{"compound": "Y₂IrCo₃", "space_group": "R3̄m, #166", "method": "r²SCAN+rVV10", "unit cell volume (hexagonal axes) [Å³]": 288.8, "number of atoms in the cell": 18, "volume per atom [Å³]": 16.04}
{"compound": "SnGeTe2", "space_group": "P4/mmm", "method": "MACE-MPA-0 (machine-learned potential)", "unit cell volume (4 atoms) [Å³]": 119.7}